First-principles data

the mercury zinc sulfide HgZnS2 (space group P63mc, No. 186) was studied in MACE-MPA-0+D3(BJ) (machine-learned potential), where its volume of the unit cell equals 180.4 Å³ and its number of formula units Z equals 2.
Zr2GaC (space group R3m) was studied in r2SCAN meta-GGA, where its volume of the unit cell (hexagonal axes, Z = 3) equals 204.5 Å³ and its volume per atom equals 17.04 Å³.
Within DFT (PBEsol), Cd3Ga8 intermetallic (space group Immm, No. 71) (remark: doubtful: it relaxed to a cell whose proportions differ from the given one's by over 8%) is found to have a volume of the unit cell of 436.5 Å³ and a number of formula units Z of 2.
Within PBE+D3(BJ), the lutetium aluminum gallium oxide LuAl2GaO6 (space group R3, No. 146) is found to have a volume of the unit cell (hexagonal axes) of 302.5 Å³, a number of formula units Z of 3 and a volume per atom of 10.08 Å³.
Within B3LYP, the barium yttrium zinc oxide BaY2ZnO5 (space group Pnma, No. 62) is found to have a volume of the unit cell (36 atoms) of 512.6 Å³.
Ca3NSb (space group Pm-3m) was studied in DFT (PBEsol), where its volume of the unit cell equals 111.4 Å³ and its number of atoms in the cell equals 5.
the strontium copper arsenide SrCu4As3 (space group P4/mmm, No. 123) was studied in r2SCAN meta-GGA, where its volume of the unit cell equals 138.4 Å³ and its number of atoms in the cell equals 8.
C8H4Br6 (space group C2/c, No. 15) was studied in r2SCAN+rVV10, where its volume of the unit cell (72 atoms) equals 1225 Å³.
Within SevenNet-l3i5 (machine-learned potential), the barium calcium ruthenium sulfide Ba2CaRuS6 (space group I4/m, No. 87) is found to have a volume of the unit cell (20 atoms) of 486.6 Å³.
Mo2SSe2Te (space group P21/m, No. 11) was studied in PET-MAD-S 1.6+D3(BJ) (machine-learned potential), where its volume of the unit cell equals 257.3 Å³ and its number of formula units Z equals 2.
ScGa3Al4N8 (space group P3m1) was studied in PET-MAD-S 1.6 (machine-learned potential), where its volume of the unit cell equals 180.1 Å³ and its number of formula units Z equals 1.
Within DFT (PBEsol), Heusler LiPd2Ga (space group Fm-3m) is found to have a volume of the unit cell (16 atoms) of 212.6 Å³ and a volume per atom of 13.29 Å³.
Within rVV10, HgGaTeI (space group P3m1) is found to have a volume of the unit cell (4 atoms) of 137.5 Å³.
Within DFT (PBEsol), PbTeO3 (space group P21/c, No. 14) is found to have a volume of the unit cell of 347.2 Å³ and a number of atoms in the cell of 20.
Within r2SCAN meta-GGA, TiAs2O7 (space group C2/c, No. 15) is found to have a volume of the unit cell (40 atoms) of 505.2 Å³.
Within r2SCAN meta-GGA, aluminate sodalite Ca4Al6O12Te is found to have a volume of the unit cell (Z = 2) of 768.7 Å³.
Within SevenNet-l3i5 (machine-learned potential), the potassium sodium chloride K2NaCl3 (space group P-3m1, No. 164) is found to have a volume of the unit cell (Z = 1) of 174.5 Å³ and a volume per atom of 29.08 Å³.
SeTiO4 (space group Cmmm, No. 65) was studied in PET-MAD-S 1.6 (machine-learned potential), where its volume of the unit cell (Z = 2) equals 131.2 Å³.
Within PET-OMAD-S (machine-learned potential), the strontium nitride SrN6 (space group P21/m, No. 11) is found to have a volume of the unit cell of 195.5 Å³ and a number of formula units Z of 2.
Within r2SCAN meta-GGA, La2Ni2Zn intermetallic (space group Immm, No. 71) is found to have a volume of the unit cell of 203.4 Å³, a number of atoms in the cell of 10 and a volume per atom of 20.34 Å³.
Within HSEsol, K2MgSiS4 (space group I-4, No. 82) is found to have a volume of the unit cell (Z = 2) of 401.1 Å³ and a volume per atom of 25.07 Å³.
Ta2Pt2AlIn intermetallic (space group P-4m2, No. 115) was studied in PET-OMat-S (machine-learned potential), where its volume of the unit cell (6 atoms) equals 117.2 Å³.
the yttrium chloride YCl (space group R-3m, No. 166) was studied in DFT (PBE), where its volume of the unit cell (hexagonal axes, Z = 6) equals 374.3 Å³ and its volume per atom equals 31.19 Å³.
Within r2SCAN meta-GGA, CeIr5 intermetallic (space group P6/mmm, No. 191) is found to have a volume of the unit cell (6 atoms) of 104.0 Å³.